monoclinic RbMn(SO₄)₂ in No. 12
functional: DFT-HSE06
calculated minimum direct band gap: 3.07 eV

tetragonal MgHgZn₂Se₄ in No. 121
functional: DFT-r2SCAN
bulk modulus K: 57 GPa

LiMnVO4 in Cmcm
functional: r2SCAN+U
bulk modulus divided by modulus of rigidity: 2.08
longitudinal acoustic velocity: 6.65 km/s
transverse sound velocity: 3.60 km/s
average sound velocity: 4.02 km/s
Debye temperature (ΘD): 533 K
minimal lattice thermal conductivity (k_min): 1.5 W m-1 K-1

orthorhombic V₅Si in No. 65
functional: DFT-r2SCAN
mean E_vac for a set of vacancies: 2.07 eV

rutile TiO2 in P42/mnm, Mg on Ti's site
functional: DD-RSH-CAM
remark: further charges may be stable
(0/2-) transition level above the valence band: 0.79 eV
(0/2-) transition level below the conduction band: 3.28 eV

beta-Si₃N₄, Pd_Si
functional: DD-RSH-CAM
(+/0) donor level above the valence band: 0.82 eV
(+/0) donor level below the conduction band: 6.10 eV
(0/-) acceptor level above the valence band: 2.05 eV
(0/-) acceptor level below the conduction band: 4.87 eV
(-/2-) double acceptor level above the valence band: 2.89 eV
(-/2-) double acceptor level below the conduction band: 4.02 eV

rhombohedral GeSe in No. 166, at 600 K
functional: r2SCAN+rVV10
median MFP of heat-carrying phonons: 16 nm
thermal-conductivity-weighted median phonon group velocity: 2.0 km/s
thermal-conductivity-weighted median phonon lifetime: 7.8 ps

Sr2ZnO2Br2 in I4/mmm
functional: r2SCAN+rVV10
energy above the convex hull: 5 meV atom⁻¹
atomisation energy per atom: 4.45 eV atom⁻¹
D_calc: 5.25 g/cc

1L BiOCl supported on TiN(100)
functional: r2SCAN+rVV10
work per unit area to rigidly separate the interface: 0.542 J m-2
monolayer–substrate separation: 2.90 Å
contact work function: 2.89 eV
sheet-induced vacuum level shift: 1.20 eV

tetragonal Hf₂ZrPt₄Sb₄ in No. 121
functional: DFT-r2SCAN
average net Bader charge per Hf atom: 1.83 e
average net Bader charge per Zr atom: 1.77 e
average net Bader charge per Pt atom: -1.45 e
average net Bader charge per Sb atom: 0.09 e

Li6WN4 in P42/nmc, at 300 K
functional: DFT-r2SCAN
lattice component of thermal conductivity (κl): 9.3 W m-1 K-1
κL (isotopically pure): 9.5 W m-1 K-1
lattice contribution to the thermal conductivity with 100 nm grains: 5.5 W m-1 K-1
thermal diffusivity due to phonons: 3.2 mm²/s
ρc_v: 2.92 MJ/(m³ K)
anharmonic phonon linewidth as a percentage of phonon frequency (weighted by heat capacity): 1.6

Cu2AuF8 in P-1
functional: DFT-HSE06
calculated minimum direct band gap: 0.33 eV

Fe8Si2B3 in Pmmn
functional: DFT-r2SCAN
shear modulus G: 115 GPa
modulus of elasticity in tension: 292 GPa
Poisson's ratio: 0.26
D_calc: 6.89 g/cc
inverse volume compressibility: 206 GPa
universal anisotropy index A^U: 0.20

orthorhombic MgCd₂Te₃ in No. 44
functional: r2SCAN+rVV10
LTC in the direction of easiest heat flow at 300 K from the phonon Boltzmann equation at the r2SCAN level: 4.59 W m-1 K-1

tetragonal CsMg₄Sb₃ in No. 123
functional: rSCAN
effective mass of electrons: 0.35 m_e

P6/mmm MgB2(0001) on P63/mmc Ti2AlC(0001)
functional: r2SCAN+rVV10
interfacial work of separation: 8.51 J m-2
shortest nearest-neighbour distance across the interface: 2.39 Å
work function difference (MgB₂ minus Ti₂AlC): 1.21 eV

hexagonal MoTe₂ in No. 187, positive charge carriers (holes)
functional: r2SCAN+SOC
remark: The undoped crystal's own electrons and holes change the coefficient by 10 μV/K or more up to 10¹⁹ per cm³ at 900 K, and the second set's often at heavier doping and lower temperature too. Those values hang on the gap, and on giving electrons and holes the same relaxation time. r2SCAN usually makes a gap too narrow. HSE06 gives these bands a gap of 1.17 eV
300 K Seebeck coefficient when doped to 1e+18 carriers per cubic centimeter: 582 uV/K
300 K Seebeck coefficient when doped to 1e+19 carriers per cubic centimeter: 385 uV/K
300 K Seebeck coefficient when doped to 1e+20 carriers per cubic centimeter: 200 uV/K
300 K Seebeck coefficient when doped to 1e+21 carriers per cubic centimeter: 65 uV/K

33R-SiC, +3% biaxial strain in the (0001) plane
functional: DFT-r2SCAN
low-frequency dielectric constant: 10.2
measured: unstrained SiC (phase not stated): static permittivity 9.7 (298 K)

Al4AsPSb2 in C2
functional: DFT-r2SCAN
cell volume per atom: 25.3 Å³ per atom

rhombohedral Zr₃Ta₃AlIr in No. 146, 1 + 1 superlattice
functional: vdW-DF-cx
electronic density of states near the Fermi level (within about 0.4 eV): 0.734 states/eV per atom

trigonal Al₃AsSb₂ in No. 156
functional: DFT-r2SCAN
cell volume per atom: 27.3 Å³ per atom

tetragonal CmZnAl₃ in No. 107
functional: DFT-r2SCAN
⟨V_Bader⟩(Cm): 22.1 Å³
mean Bader atomic volume of zinc: 24.6 Å³
mean Bader atomic volume of aluminum: 16.3 Å³

orthorhombic Ba₂SnTe₃ in No. 62
functional: r2SCAN+rVV10
D_calc: 5.47 g/cc
E_compound − E_competing phases: 115 meV atom⁻¹
atomisation energy per atom: 3.96 eV atom⁻¹

orthorhombic LiTlPu₂S₄ in No. 63
functional: DFT-r2SCAN
VB1–VB2 splitting in the spin channel of the VBM: 0.00 eV

α-Ga₂O₃(0001)–SrGe interface
functional: DFT-r2SCAN
interfacial energy per unit area (γ_int): -3.09 J m-2

monoclinic RbKMnSe₂S in No. 12
functional: r2SCAN+rVV10
energy above the convex hull: 117 meV atom⁻¹
atomisation energy per atom: 3.33 eV atom⁻¹
D_calc: 3.45 g/cc

Ge(SO3)2 in P21/c, Dy on Ge's site
functional: r2SCAN with HSE06 band edges
remark: further charges may be stable; 4f levels left out
(+/0) donor level above the valence band: 1.32 eV
(+/0) donor level below the conduction band: 3.75 eV
(0/-) acceptor level above the valence band: 2.30 eV
(0/-) acceptor level below the conduction band: 2.77 eV

K2Cd2Te2Se in C2/m
functional: r2SCAN+rVV10
calculated energy band gap: 1.87 eV

rhombohedral NaSmSe₂ in No. 166
functional: r2SCAN+rVV10
vibrational Helmholtz free energy at 50 K: 23 meV atom⁻¹
vibrational Helmholtz free energy at 100 K: 18 meV atom⁻¹
vibrational Helmholtz free energy at 200 K: -5 meV atom⁻¹
vibrational Helmholtz free energy at 298 K: -40 meV atom⁻¹
vibrational Helmholtz free energy at 600 K: -191 meV atom⁻¹
vibrational Helmholtz free energy at 1000 K: -451 meV atom⁻¹

triclinic Ca₂CrWO₆ in No. 2
functional: r2SCAN+U
elastic modulus c24: 13.7 GPa
elastic modulus c25: 2.7 GPa
elastic modulus c26: -6.1 GPa
elastic modulus c34: 19.0 GPa
elastic modulus c35: 3.6 GPa
elastic modulus c36: 13.4 GPa

tetragonal ZrVSi in No. 139
functional: DFT-r2SCAN
average net Bader charge per Zr atom: 1.35 e
average net Bader charge per V atom: 0.49 e
average net Bader charge per Si atom: -1.84 e

triclinic TaVSe₅ in No. 2
functional: DFT-PBEsol
remark: without LO-TO splitting
top zone-centre optical mode: 293 cm⁻¹